Simulation summary

[r²SCAN, at 300 K with vibrations] Heusler FeCo2Si: V(300 K) from r2SCAN with phonon contributions = 11.08 Å³/atom
[r²SCAN, at 300 K with vibrations] hexagonal Zn5Tm [P6/mmm, No. 191]: V(300 K) from r2SCAN with phonon contributions = 16.45 Å³/atom